Simulation summary

With DFT-r2SCAN, we obtain for La₁₀Ge₄N₃ (No. 139) a volume of the conventional unit cell of 892.8 Å³ and a number of formula units Z of 2.

With SevenNet-l3i5 (machine-learned potential), we obtain for Cd2BeS2Te (I-4m2) a cell volume of 296.1 Å³, a number of atoms in the cell of 12 and a volume per atom of 24.68 Å³.

With r2SCAN0, we obtain for Au₃TaSeTe₃ (No. 160) a conventional cell volume (hexagonal axes, 24 atoms) of 721.4 Å³ and a volume per atom of 30.06 Å³.

Calculations on NdVO₃ (No. 221) with DFT-PBEsol yield a conventional cell volume (5 atoms) of 55.03 Å³.

Calculations on Ti₅ZnPb₂ (No. 139) with DFT-PBEsol yield a cell volume V (Z = 2) of 289.0 Å³.

With DFT-PBEsol, we obtain for YAuO₂ (No. 194) a conventional cell volume (Z = 2) of 129.3 Å³.

With DFT-PBE, we obtain for NaYTe₄O₁₀ (No. 133) a unit-cell volume (Z = 4) of 1134 Å³.

Calculations on MnFePtNi (No. 156) with MACE-MPA-0 (machine-learned potential) yield a unit-cell volume of 50.50 Å³, a number of formula units Z of 1 and a volume per atom of 12.63 Å³.

Calculations on Ta₆RhPt (No. 200) with DFT-r2SCAN yield a unit cell volume (8 atoms) of 136.6 Å³.

Calculations on Ti2Zr2GeSi (P4mm) with DFT-PBEsol yield a cell volume of 105.9 Å³ and a number of formula units Z of 1.

Calculations on C₄H₆N₄O₃Se₂ (No. 2) with rVV10 yield a volume of the unit cell of 428.0 Å³ and a number of formula units Z of 2.

Calculations on cubic boron antimonide with DFT-r2SCAN yield a unit cell volume (Z = 4) of 144.7 Å³ and a volume per atom of 18.09 Å³.